First-principles data

Mn4NCl5 (space group C222) | r²SCAN+U+rVV10 | total magnetic moment per atom: 0.00 μB/atom